Computed values

crystal, symmetry, functional, result
CrMn2Na3Te6, "C2/m, #12", r²SCAN+rVV10, plasma frequency 1.76 eV; root-mean-square Fermi velocity 3.09 ×10⁵ m/s; product of resistivity and mean free path 52.5 ×10⁻¹⁶ Ω m²; plasma frequency along the direction where it is lowest 1.29 eV; largest principal plasma frequency 1.99 eV; figure of merit ρλ along the optimal transport axis 42.3 ×10⁻¹⁶ Ω m²
Cu3FePt4, "P4/mmm, #123", r2SCAN, plasma frequency 5.72 eV; root-mean-square Fermi velocity 7.59 ×10⁵ m/s; product of resistivity and mean free path 12.2 ×10⁻¹⁶ Ω m²; plasma frequency along the direction where it is lowest 5.31 eV; largest principal plasma frequency 5.92 eV; figure of merit ρλ along the optimal transport axis 11.2 ×10⁻¹⁶ Ω m²
Ga6Gd, "P4/nbm, #125", r2SCAN, plasma frequency 4.10 eV; root-mean-square Fermi velocity 9.51 ×10⁵ m/s; product of resistivity and mean free path 29.5 ×10⁻¹⁶ Ω m²; plasma frequency along the direction where it is lowest 2.61 eV; largest principal plasma frequency 4.67 eV; figure of merit ρλ along the optimal transport axis 23.6 ×10⁻¹⁶ Ω m²
Fe5TiV4, "P4/mmm, #123", r2SCAN, plasma frequency 4.47 eV; root-mean-square Fermi velocity 3.59 ×10⁵ m/s; product of resistivity and mean free path 9.56 ×10⁻¹⁶ Ω m²; plasma frequency along the direction where it is lowest 4.25 eV; largest principal plasma frequency 4.58 eV; figure of merit ρλ along the optimal transport axis 8.90 ×10⁻¹⁶ Ω m²
AlCu3Ga4Y2, "P-4m2, #115", r2SCAN, plasma frequency 5.29 eV; root-mean-square Fermi velocity 7.40 ×10⁵ m/s; product of resistivity and mean free path 13.8 ×10⁻¹⁶ Ω m²; plasma frequency along the direction where it is lowest 4.49 eV; largest principal plasma frequency 5.65 eV; figure of merit ρλ along the optimal transport axis 12.3 ×10⁻¹⁶ Ω m²
AlCoSc, "Pnma, #62", r2SCAN, plasma frequency 2.06 eV; root-mean-square Fermi velocity 2.30 ×10⁵ m/s; product of resistivity and mean free path 29.2 ×10⁻¹⁶ Ω m²; plasma frequency along the direction where it is lowest 1.61 eV; largest principal plasma frequency 2.63 eV; figure of merit ρλ along the optimal transport axis 18.8 ×10⁻¹⁶ Ω m²
MnPd3Cu3, P63/m, r2SCAN, plasma frequency 4.06 eV; root-mean-square Fermi velocity 5.44 ×10⁵ m/s; product of resistivity and mean free path 17.7 ×10⁻¹⁶ Ω m²; plasma frequency along the direction where it is lowest 4.03 eV; largest principal plasma frequency 4.12 eV; figure of merit ρλ along the optimal transport axis 17.4 ×10⁻¹⁶ Ω m²
IrAuSb4, P21/c, r2SCAN, plasma frequency 2.02 eV; root-mean-square Fermi velocity 4.64 ×10⁵ m/s; product of resistivity and mean free path 61.1 ×10⁻¹⁶ Ω m²; plasma frequency along the direction where it is lowest 1.80 eV; largest principal plasma frequency 2.15 eV; figure of merit ρλ along the optimal transport axis 54.9 ×10⁻¹⁶ Ω m²
In3La2Rh4, "Cmce, #64", r2SCAN, plasma frequency 2.14 eV; root-mean-square Fermi velocity 3.00 ×10⁵ m/s; product of resistivity and mean free path 35.0 ×10⁻¹⁶ Ω m²; plasma frequency along the direction where it is lowest 1.98 eV; largest principal plasma frequency 2.39 eV; figure of merit ρλ along the optimal transport axis 30.1 ×10⁻¹⁶ Ω m²
Sr2NiRh3, R-3m, r2SCAN, plasma frequency 3.51 eV; root-mean-square Fermi velocity 3.25 ×10⁵ m/s; product of resistivity and mean free path 15.0 ×10⁻¹⁶ Ω m²; plasma frequency along the direction where it is lowest 2.56 eV; largest principal plasma frequency 3.90 eV; figure of merit ρλ along the optimal transport axis 13.2 ×10⁻¹⁶ Ω m²
Sc3Ni4Ge4, Immm, r2SCAN, plasma frequency 2.61 eV; root-mean-square Fermi velocity 2.97 ×10⁵ m/s; product of resistivity and mean free path 23.7 ×10⁻¹⁶ Ω m²; plasma frequency along the direction where it is lowest 2.01 eV; largest principal plasma frequency 3.22 eV; figure of merit ρλ along the optimal transport axis 17.7 ×10⁻¹⁶ Ω m²
CaIn9Mg2, "P4/mmm, #123", r2SCAN, plasma frequency 6.97 eV; root-mean-square Fermi velocity 10.4 ×10⁵ m/s; product of resistivity and mean free path 11.2 ×10⁻¹⁶ Ω m²; plasma frequency along the direction where it is lowest 6.42 eV; largest principal plasma frequency 7.23 eV; figure of merit ρλ along the optimal transport axis 10.6 ×10⁻¹⁶ Ω m²
CuNi6Zn, "P-6m2, #187", r2SCAN, plasma frequency 5.25 eV; root-mean-square Fermi velocity 4.10 ×10⁵ m/s; product of resistivity and mean free path 8.86 ×10⁻¹⁶ Ω m²; plasma frequency along the direction where it is lowest 5.08 eV; largest principal plasma frequency 5.33 eV; figure of merit ρλ along the optimal transport axis 8.74 ×10⁻¹⁶ Ω m²
B6SiW12, "Im-3, #204", r2SCAN, plasma frequency 2.60 eV; root-mean-square Fermi velocity 2.57 ×10⁵ m/s; product of resistivity and mean free path 20.7 ×10⁻¹⁶ Ω m²
Pt5Sb2, "Cmcm, #63", r2SCAN, plasma frequency 3.52 eV; root-mean-square Fermi velocity 4.01 ×10⁵ m/s; product of resistivity and mean free path 17.6 ×10⁻¹⁶ Ω m²; plasma frequency along the direction where it is lowest 2.80 eV; largest principal plasma frequency 4.22 eV; figure of merit ρλ along the optimal transport axis 12.1 ×10⁻¹⁶ Ω m²
Ti4AlSb, C2/m, r2SCAN, plasma frequency 2.92 eV; root-mean-square Fermi velocity 2.88 ×10⁵ m/s; product of resistivity and mean free path 19.3 ×10⁻¹⁶ Ω m²; plasma frequency along the direction where it is lowest 1.85 eV; largest principal plasma frequency 4.10 eV; figure of merit ρλ along the optimal transport axis 11.1 ×10⁻¹⁶ Ω m²